Calculated properties

GeI₁₀Tl₆ in P3̄1c, trigonal by HSE06, on r2SCAN+rVV10's cells => HSE06 band gap volume deformation potential 3.91 eV, pressure coefficient of the HSE06 band gap -203.6 meV per GPa